We ran HSE on WSeCl3 (#12) and found that its unit cell volume (Z = 4) is 594.0 Å³. When bismuth oxytelluride (#139) is calculated with GGA-PBEsol, the cell volume (10 atoms) is 199.2 Å³. We ran PBE+D3 on GeSiC2 (P-6m2) and found that its conventional cell volume (4 atoms) is 62.46 Å³. We ran r²SCAN on Cr8GaGe3C4 (P63/mmc) and found that its conventional cell volume (Z = 2) is 374.4 Å³. When YCu5S4 (P2/c) is calculated with GGA-PBE, the volume of the conventional unit cell is 343.8 Å³, the number of atoms in the cell is 20 and the volume per atom is 17.19 Å³. We ran PET-OMat-S (machine-learned potential) on Ag2SiSe2Te (#36) and found that its cell volume V is 658.6 Å³ and its number of formula units Z is 4. When NaLiSi4N6 (P31) is calculated with r²SCAN, the volume of the unit cell is 727.9 Å³ and the number of atoms in the cell is 72. When Ba2Ca3Sb3As (#193) is calculated with r²SCAN, the cell volume V is 628.2 Å³ and the number of formula units Z is 2. When TiWAlSn3 (#9) is calculated with PET-OMAD-S (machine-learned potential), the volume of the conventional unit cell is 481.4 Å³ and the number of atoms in the cell is 24. When K3ClBr2 (#164) is calculated with r2SCAN-L, the cell volume (6 atoms) is 201.8 Å³ and the volume per atom is 33.64 Å³. When HfAuZnIn (#216) is calculated with LDA, the cell volume is 283.1 Å³ and the number of formula units Z is 4. When BaSr3Ga4In4 (#6) is calculated with HSE, the conventional cell volume is 330.4 Å³ and the number of formula units Z is 1. We ran GGA-PBE on Cu2InGaS4 (#82) and found that its cell volume V (16 atoms) is 327.9 Å³. We ran PET-OMat-S (machine-learned potential) on TiNi6Ge (#123) and found that its volume of the unit cell (Z = 1) is 92.10 Å³. We ran r2SCAN+rVV10 on Y2CTe (#166) and found that its cell volume (hexagonal axes, Z = 3) is 266.9 Å³ and its volume per atom is 22.24 Å³. When LuCu2As2 (#164) is calculated with r²SCAN, the unit-cell volume (5 atoms) is 90.01 Å³. When cubic antiperovskite Ba3SnO is calculated with AM05, the volume of the conventional unit cell is 158.7 Å³ and the number of atoms in the cell is 5. When K2TaBr4I2 (#139) is calculated with r²SCAN, the volume of the unit cell (18 atoms) is 634.4 Å³. When lithium scandate (#166) is calculated with r²SCAN, the unit cell volume (hexagonal axes) is 121.4 Å³ and the number of atoms in the cell is 12. We ran GGA-PBEsol on Li2NbBiSe6 (R-3) and found that its unit cell volume (hexagonal axes) is 666.9 Å³ and its number of formula units Z is 3. We ran GGA-PBEsol on ZrAuZn2 (#225) and found that its unit cell volume (Z = 4) is 257.6 Å³. We ran r²SCAN on Cu3Al3SiSe8 (#81) and found that its conventional cell volume (Z = 1) is 334.5 Å³ and its volume per atom is 22.30 Å³. When antiperovskite Sr3SnO (#221) is calculated with r2SCAN50+SOC, the conventional cell volume (5 atoms) is 134.1 Å³. When CaAu2SiSe4 (#23) is calculated with optB88-vdW, the cell volume V is 422.5 Å³ and the number of atoms in the cell is 16.